According to BEEF-vdW, A-type yttrium oxide has a unit-cell volume (5 atoms) of 69.56 Å³.
At the r²SCAN level, the sodium zinc oxide Na2ZnO2 [P21/c, #14] shows a conventional cell volume (Z = 4) of 258.8 Å³.
According to r²SCAN, the lithium niobium oxide Li11Nb12O36 [P1, #1] has a cell volume V (59 atoms) of 637.8 Å³.
At the r2SCAN+D4 level, Mg3Zn3S2Se2Te2 [P1, #1] shows a unit cell volume of 299.9 Å³, a number of formula units Z of 1 and a volume per atom of 24.99 Å³.
According to r2SCAN+rVV10, the thallium hafnium iodide Tl2HfI6 [P-3, #147] has a cell volume of 361.5 Å³, a number of formula units Z of 1 and a volume per atom of 40.17 Å³.
At the PBE level, ordered InP0.5As0.5 [R3m, #160] shows a unit cell volume (hexagonal axes) of 336.1 Å³ and a number of atoms in the cell of 12.
At the MS2 level, L10 MnNi [P4/mmm, #123] shows a unit cell volume of 24.24 Å³ and a number of formula units Z of 1.
According to r²SCAN, CeAl4 [I4/mmm] has a unit cell volume (Z = 2) of 205.9 Å³.
According to PBEsol, the tantalum molybdenum chromium nitride TaMo2CrN4 [P3m1, #156] (remark: doubtful) has a cell volume V (8 atoms) of 76.85 Å³.
At the HISS level, the yttrium iron nickel germanide Y2FeNiGe4 [Amm2, #38] shows a unit cell volume of 280.0 Å³ and a number of atoms in the cell of 16.
According to HSE06, Ba7Cu8HgSi16O48 [C2, #5] has a unit cell volume of 2219 Å³ and a number of formula units Z of 2.
According to GFN1-xTB (tight binding), Ru11Ni intermetallic [P-6m2, #187] has a volume of the conventional unit cell of 168.0 Å³ and a number of formula units Z of 1.
At the PBEsol level, Cu3Ru3NbIr intermetallic [P3m1, #156] shows a cell volume V (Z = 2) of 213.3 Å³.
At the PBE level, the calcium gallium phosphide CaGa2P2 [P63/mmc, #194] shows a cell volume V (Z = 2) of 214.1 Å³.
According to PET-MAD-S 1.6 (machine-learned potential), Fr3Cs3H2Cl4 [C2/m, #12] has a unit-cell volume of 967.5 Å³ and a number of atoms in the cell of 24.
According to rev-vdW-DF2, AuCu2 intermetallic [P-3m1, #164] has a unit-cell volume (3 atoms) of 41.86 Å³.